First-principles data

MoO10V2W in #81 was studied in DFT (r2SCAN), where its unit cell volume equals 186.5 Å³ and its number of formula units Z equals 1. CsKC2N10O4 in P1 was studied in DFT (r2SCAN), where its unit cell volume (18 atoms) equals 276.3 Å³.